DFT results

Zn₃Ir₃Co₂ [Pmmn], 2 + 2 superlattice; PBEsol+DMFT; electronic heat capacity coefficient γ: 30.400 mJ/(mol K²)
TaCoAl₅ [P4/mmm]; PBEsol+DMFT; electronic heat capacity coefficient γ: 9.352 mJ/(mol K²)
VSnS₄ [Imma]; PBEsol+DMFT; electronic heat capacity coefficient γ: 28.542 mJ/(mol K²)
Ba₃Co [Cmmm]; PBEsol+DMFT; electronic heat capacity coefficient γ: 17.800 mJ/(mol K²)
Ni₂In₃Bi [Fmm2]; PBEsol+DMFT; electronic heat capacity coefficient γ: 8.352 mJ/(mol K²)
Pt₅Ni₂ [I4/mmm], +1.5% uniaxial strain along [110], other dimensions held; PBEsol+DMFT; electronic heat capacity coefficient γ: 42.196 mJ/(mol K²)
CaCo₂B₂N(100) [I4/mmm], 3.4 Å film; PBEsol+DMFT; electronic heat capacity coefficient γ: 40.434 mJ/(mol K²)
TaWCo₉Cu [R3m]; PBEsol+DMFT; electronic heat capacity coefficient γ: 110.20 mJ/(mol K²)
Ca₂Ir₃Rh [R3̄m]; PBEsol+DMFT; electronic heat capacity coefficient γ: 15.090 mJ/(mol K²)
NbNi₂(001) [I4/mmm], 15.6 Å film; PBEsol+DMFT; electronic heat capacity coefficient γ: 4.476 mJ/(mol K²)
Ag₂V₂TiS₆ [C2/m]; PBEsol+DMFT; electronic heat capacity coefficient γ: 49.92 mJ/(mol K²)
LaRu₂Al₂B [P4/mmm]; PBEsol+DMFT; electronic heat capacity coefficient γ: 6.276 mJ/(mol K²)